YInS2 (space group P63/mmc) was studied in rev-vdW-DF2, where its theoretical smallest direct gap equals 1.904 eV.
The (010) surface of Ba2ZnSn (space group P21/m) (14.4 Å film) was studied in HISS, where its theoretical smallest direct gap equals 0.180 eV.
As measured, Y2S3 (monoclinic, P21/m) has a band gap of 2.58 eV. Y2S3 (space group Ia-3) was studied in HSE06 hybrid DFT, where its theoretical smallest direct gap equals 3.182 eV.
Within GLLB-SC, BaSrHfS4 (space group P21/m) is found to have a theoretical smallest direct gap of 4.689 eV.
Within HSE06 hybrid DFT, ordered ZnSn0.5Si0.5N2 (space group I-4) (+1% biaxial strain in the (001) plane) is found to have a theoretical smallest direct gap of 2.853 eV.
C12H28NiP2Se4 (space group P21/c) (at 6 GPa) was studied in DD-RSH-CAM, where its theoretical smallest direct gap equals 5.195 eV.
Within HSE06 hybrid DFT, BiAgO2 (space group R-3m) is found to have a theoretical smallest direct gap of 3.075 eV.
Within N12-SX, In5GaSe6 (space group Cm) is found to have a theoretical smallest direct gap of 1.315 eV.